Computed values

Calculations on Pd2Te (I4/mmm) with r²SCAN yield a density of states at the Fermi level of 0.48 per eV per atom.
Calculations on AcH2F6 (C2/m) with r²SCAN yield a width of the fully spin-polarized energy window below the VBM of 0.23 eV and an opposite-spin conduction band edge above the CBM of 6.38 eV.
Calculations on Pb15SnTe16 (Im-3m) with HSEsol yield a density ρ of 8.23 g/cm3 and an energy above the lowest-energy combination of other phases of 2 meV atom⁻¹.
With r²SCAN+rVV10, we obtain for La4P3S (Cmmm) a shear modulus G of 48.5 GPa, a Young's modulus of 121 GPa, a Poisson's coefficient ν of 0.25, a density ρ of 5.22 g/cm3, a bulk modulus of elasticity of 80.9 GPa and an elastic anisotropy (universal index) of 0.87.
Calculations on Pb3MgZnTe5 (R3m) with HSE06 yield a cell volume per atom of 31 Å^3/atom.
With r²SCAN, we obtain for Gd3Pt4 (R-3) a Fermi-level density of states g(EF) in the presence of SOC of 0.39 per eV per atom.
With r²SCAN, we obtain for Zr3P (Pnma) a real relative permittivity (n² − k²) at 633 nm of 1.6 and an optical dielectric constant (imaginary part, 633 nm) of 24.
Calculations on SrGa2O4(1 0 0) surface (P2_1/c) (outermost layer O, subsurface Sr) with r²SCAN yield an out-of-plane displacement of outer oxygen atoms (positive away from the slab centre) of -0.49 Å.
With HSE06+SOC, we obtain for the In0.25Al0.75As0.375P0.625/GaAs heterojunction, strained to GaAs (001) a valence band step from GaAs to In0.25Al0.75As0.375P0.625 of -0.661 eV, a calculated band gap Eg of In0.25Al0.75As0.375P0.625 of 1.984 eV and a calculated band gap Eg of GaAs of 1.304 eV.
With r²SCAN+rVV10, we obtain for CuScTe2 (P-42_1m) a hull distance of 57 meV atom⁻¹, an E_coh of 4.21 eV per atom, a density ρ of 6.11 g/cm3 and a ΔHf (incl. SOC) of -0.859 eV per atom.
Calculations on LiPdAg4 (C2/m) with r²SCAN yield a shear modulus G of 33 GPa and a Young's modulus of 88 GPa.
Calculations on ScMgPdPt (F-43m) with r²SCAN yield a calculated SOC-corrected band gap of 0.00 eV.
With r²SCAN+rVV10, we obtain for amorphous Sn17.2Ga10.3W5.6O66.8 (remark: a learned potential made the glass; this method failed its lab check; its conductivities tend to be low) a diffuson thermal conductivity (Allen-Feldman) at 300 K of 0.743 W/(m·K) and a 300 K thermal diffusivity of 0.309 mm²/s.
Calculations on Co2RuTa4Se12 (C2/m) with r²SCAN+rVV10 yield a layer thickness d (between outermost atomic centres) of 5.21 Å, a layer strain upon isolation from the bulk of -0.2 %, an interlayer d-spacing of the bulk of 6.63 Å and a d_min (interlayer, atom to atom) of 3.53 Å.
Calculations on PdCu4In (F-43m) with SevenNet-0 (machine-learned potential) yield a ΔEf of -0.1 eV per atom.
Calculations on the Zn0.875Mg0.125S0.4375Se0.1875Te0.375/Zn0.9375Mg0.0625S0.5625Te0.4375 heterojunction, strained to ZnSe (001) with HSE06+SOC yield a conduction band step from Zn0.875Mg0.125S0.4375Se0.1875Te0.375 to Zn0.9375Mg0.0625S0.5625Te0.4375 of 0.077 eV, a valence band step from Zn0.9375Mg0.0625S0.5625Te0.4375 to Zn0.875Mg0.125S0.4375Se0.1875Te0.375 of -0.043 eV, a calculated band gap Eg of Zn0.875Mg0.125S0.4375Se0.1875Te0.375 of 2.112 eV and a calculated band gap Eg of Zn0.9375Mg0.0625S0.5625Te0.4375 of 2.146 eV.
With r²SCAN, we obtain for V3Mo2Fe (P4/mmm) a PDOS(EF) of vanadium 3d orbitals per eV per atom of V of 0.45, a PDOS(EF) of molybdenum 4d orbitals per eV per atom of Mo of 0.35 and a PDOS(EF) of iron 3d orbitals per eV per atom of Fe of 0.29.
Calculations on NiCrTe4 (P2/m) with r²SCAN+rVV10 yield a Fermi-level density of states g(EF) in the presence of SOC of 0.30 per eV per atom.
Calculations on CB electrons in CaMgGe (Pnma) with r²SCAN+SOC (remark: The undoped crystal's own electrons and holes change the coefficient by 10 μV/K or more up to 10¹⁸ per cm³ at 300 K, up to 10¹⁹ at 600 K and up to 10²⁰ at 900 K, and the second set's often at heavier doping and lower temperature too. Those values hang on the gap, and on giving electrons and holes the same relaxation time. r2SCAN usually makes a gap too narrow. HSE06 gives these bands a gap of 0.27 eV) yield a (PF/τ)_max (600 K) of 44 ×10¹⁰ W/(m K² s) and a (PF/τ)_max (900 K) of 76 ×10¹⁰ W/(m K² s).
Calculations on holes in CaLa2Te4 (I-42d) with r²SCAN+SOC yield a highest power factor normalised by the relaxation time at 300 K with a Seebeck coefficient of magnitude no less than 100 microvolts per K of 4.8 ×10¹⁰ W/(m K² s).
Calculations on Zn4SnS3Se2 (Imm2) with PBEsol yield an electronic DOS in a window of about ±0.2 eV centered on the Fermi energy of 0.132 states/eV per atom.
With HISS, we obtain for RbZnInAs2(1 0 0) surface (C2/m) (20.2 Å thick film) a calculated direct gap Eg,dir of 1.185 eV.
Calculations on rock-salt NaI (T = 300 K) with r²SCAN+rVV10 yield a phonon frequency below which 50% of the heat is carried of 36 cm⁻¹ and a phonon frequency below which 90% of the heat is carried of 60 cm⁻¹.
Calculations on Hf6ZnGa2 (P-62m) with r²SCAN yield a PDOS(EF) of hafnium 5d orbitals per eV per atom of Hf of 0.94, a PDOS(EF) of zinc 3d orbitals per eV per atom of Zn of 0.031, a PDOS(EF) of gallium 4s orbitals per eV per atom of Ga of 0.017 and a PDOS(EF) of gallium 4p orbitals per eV per atom of Ga of 0.23.
With r²SCAN, we obtain for Y3Pd2Zn7 (R-3m) an electric field gradient Vzz at Pd of -1.17 ×10²¹ V/m², an EFG asymmetry parameter η at the Pd site of 0.00, a magnitude of CQ(Pd) of 18.7 MHz and a highest ν_NQR(Pd) of 5.61 MHz.
Calculations on C15H17ClN2O (P-1) with r²SCAN+SOC yield a VB spin splitting of 0.00 meV, a valence-band linear Rashba/Dresselhaus spin-splitting coefficient of 0.00 eV Å, a conduction-band spin splitting of 0.00 meV and a linear spin-splitting coefficient of the conduction band of 0.00 eV Å.
With r²SCAN, we obtain for Pd2PtCu (Cmmm) a reflectance at a wavelength of 450 nm of 65 %, a reflectance at a wavelength of 550 nm of 70 %, a reflectance at a wavelength of 633 nm of 73 % and a reflectance at a wavelength of 650 nm of 73 %.
Calculations on CaIn2P2 (R-3m) with r²SCAN+rVV10 yield an rms displacement of Ca along c at 298 K of 0.103 Å, a u_rms,⊥c(Ca, 298 K) of 0.095 Å, an rms displacement of In along c at 298 K of 0.090 Å, a u_rms,⊥c(In, 298 K) of 0.097 Å, an rms displacement of P along c at 298 K of 0.096 Å and a u_rms,⊥c(P, 298 K) of 0.084 Å.
With r²SCAN, we obtain for RuIrO4 (I4_1md) an rms displacement of Ru along c at 298 K of 0.042 Å, a u_rms,⊥c(Ru, 298 K) of 0.047 Å, an rms displacement of Ir along c at 298 K of 0.040 Å, a u_rms,⊥c(Ir, 298 K) of 0.044 Å, an rms displacement of O along c at 298 K of 0.056 Å and a u_rms,⊥c(O, 298 K) of 0.065 Å.
Calculations on TaMo10(1 1 0) surface (C2/m) (12.4 Å thick film) with HSE06 yield a calculated E_gap of 0.0 eV.
With r²SCAN, we obtain for BaGdZn3GaO7 (P6_3mc) a width of the fully spin-polarized energy window below the VBM of 0.15 eV and an opposite-spin conduction band edge above the CBM of 0.06 eV.
With r²SCAN, we obtain for Ba4NiGa3 (Pmm2) a Ba 5p electron count per atom (filled states) of 6.0, a normalized first moment of the occupied Ba 5p projected density of states about EF of -14.22 eV, a Ni 3d electron count per atom (filled states) of 9.0, a normalized first moment of the occupied Ni 3d projected density of states about EF of -1.48 eV, a Ga 4s electron count per atom (filled states) of 1.4 and a normalized first moment of the occupied Ga 4s projected density of states about EF of -6.08 eV.